## LaGa2Sb (P4/mmm)
r²SCAN results
unit-cell volume: 96.75 Å³
number of atoms in the cell: 4
volume per atom: 24.19 Å³